We ran PBEsol on Ba₂BiSbO₆ (space group C2/m, No. 12) and found that its unit cell volume (20 atoms) is 311.0 Å³.
When Hf₄N₄At₃Br (space group Fmm2, No. 42) is calculated with rVV10, the unit cell volume is 1185 Å³ and the number of formula units Z is 4.
We ran r2SCAN on Al5GaN2As4 (space group Cm) and found that its unit cell volume (24 atoms) is 438.3 Å³ and its volume per atom is 18.26 Å³.
We ran PET-OMAD-S+D3(BJ) (machine-learned potential) on Cd₄I₅Br₃ (space group Pm, No. 6) and found that its unit cell volume is 364.6 Å³ and its number of formula units Z is 1.
We ran optPBE-vdW on dinickel germanide (space group P6₃/mmc, No. 194) and found that its unit cell volume (Z = 2) is 72.51 Å³ and its volume per atom is 12.08 Å³.
When HP1-silicon(IV) sulfide (space group P2₁/c, No. 14) is calculated with PET-OMAD-S+D3(BJ) (machine-learned potential), the unit cell volume is 250.5 Å³ and the number of formula units Z is 4.
When Ca₅P₈ (space group C2/m, No. 12) is calculated with HSE06, the unit cell volume is 585.0 Å³, the number of atoms in the cell is 26 and the volume per atom is 22.50 Å³.
When dicopper oxide (space group Pn3̄m, No. 224) is calculated with PBE+U, the unit cell volume (Z = 2) is 78.54 Å³ and the volume per atom is 13.09 Å³.
When RbHo₂Cu₃S₅ (space group Cmcm, No. 63) is calculated with r2SCAN, the unit cell volume is 893.2 Å³ and the number of atoms in the cell is 44.
When NaMgBO3 (space group C2/c) is calculated with r²SCAN+D3(BJ)-ATM, the unit cell volume is 234.9 Å³ and the number of formula units Z is 4.
When yttrium selenide fluoride (space group P6̄m2, No. 187) is calculated with HSE06, the unit cell volume (3 atoms) is 54.44 Å³.
When Ca2PdZrO6 (space group C2/m) is calculated with r2SCAN, the unit cell volume (Z = 2) is 238.8 Å³.
We ran r2SCAN on MgZn₂TeO₆ (space group R3, No. 146) and found that its unit cell volume (hexagonal axes, 30 atoms) is 321.0 Å³.
When SnHf₂SiO₈ (space group Pm, No. 6) is calculated with r2SCAN, the unit cell volume is 133.9 Å³ and the number of atoms in the cell is 12.
We ran r²SCAN+U on Ce₈Pt₂ZrO₂₀ (space group C2/m, No. 12) and found that its unit cell volume (Z = 2) is 815.9 Å³ and its volume per atom is 13.16 Å³.
We ran PET-OMAD-S (machine-learned potential) on AgCuN (space group P6̄m2, No. 187) and found that its unit cell volume is 39.59 Å³, its number of formula units Z is 1 and its volume per atom is 13.20 Å³.
When CsCl-type LaMg is calculated with MACE-MPA-0 (machine-learned potential), the unit cell volume is 62.32 Å³ and the number of formula units Z is 1.
We ran r2SCAN on Ti₈TaW₁₁N₂₀ (space group P4mm, No. 99) and found that its unit cell volume (40 atoms) is 430.8 Å³.
We ran HSE06 on LuNbO4 (space group F-43m) and found that its unit cell volume is 738.3 Å³ and its number of atoms in the cell is 24.
We ran r2SCAN on Na4Ta5W4H12 (space group I4/mmm) and found that its unit cell volume is 548.0 Å³ and its number of formula units Z is 2.
We ran r²SCAN+U on TiTa₂O₆ (space group P4₂/mnm, No. 136) and found that its unit cell volume is 211.9 Å³ and its number of atoms in the cell is 18.
When Cs₂PbSnI₆ (space group P4/mmm, No. 123) is calculated with MACE-MPA-0 (machine-learned potential), the unit cell volume is 511.9 Å³ and the number of formula units Z is 1.
When InAl₃N₂P₂ (space group Cm, No. 8) is calculated with HSE06, the unit cell volume is 252.9 Å³ and the number of atoms in the cell is 16.
When vacancy-ordered double perovskite cesium hexachlorotungstate(IV) (space group Fm3̄m, No. 225) is calculated with PBEsol, the unit cell volume is 1041 Å³, the number of atoms in the cell is 36 and the volume per atom is 28.92 Å³.